Formula  Space group  Method  Result
TiCu4In  F-43m, cubic  r2SCAN + SOC  orbital magnetic moment of titanium with spins along c -0.012 Bohr magnetons; Ti orbital moment for magnetization along the a axis -0.012 Bohr magnetons
LaFe2GeC  Cmcm, orthorhombic  r2SCAN + SOC  orbital moment μ_L of Fe for b-axis magnetisation 0.058 Bohr magnetons
Hg2InF8  C2/m, monoclinic  r2SCAN + SOC  orbital moment of Hg with magnetisation in the [−0.45 0 1] direction 0.027 Bohr magnetons; orbital moment of Hg with magnetisation in the [0.59 0 1] direction 0.074 Bohr magnetons
VCo2Ni  R-3m, rhombohedral  r2SCAN + SOC  orbital magnetic moment of cobalt with spins along c 0.040 Bohr magnetons; orbital magnetic moment of nickel with spins along c 0.013 Bohr magnetons; Co orbital moment for magnetization along the a axis 0.040 Bohr magnetons
Ti2CrPt  P4/mmm  r2SCAN + SOC  orbital magnetic moment of platinum with spins along c -0.010 Bohr magnetons; Ti orbital moment for magnetization along the a axis -0.005 Bohr magnetons; Pt orbital moment for magnetization along the a axis -0.010 Bohr magnetons
Ni4Pd5  Immm, orthorhombic  r2SCAN + SOC  orbital magnetic moment of nickel with spins along c 0.071 Bohr magnetons; orbital moment μ_L of Ni for b-axis magnetisation 0.067 Bohr magnetons
VWAs4  Cm  r2SCAN + SOC  orbital moment μ_L of V for b-axis magnetisation -0.022 Bohr magnetons; orbital moment μ_L of W for b-axis magnetisation -0.020 Bohr magnetons; orbital moment of V with magnetisation in the [0.73 0 1] direction -0.023 Bohr magnetons
VFePt6  P4/mmm, tetragonal  r2SCAN + SOC  orbital magnetic moment of vanadium with spins along c 0.102 Bohr magnetons; V orbital moment for magnetization along the a axis 0.071 Bohr magnetons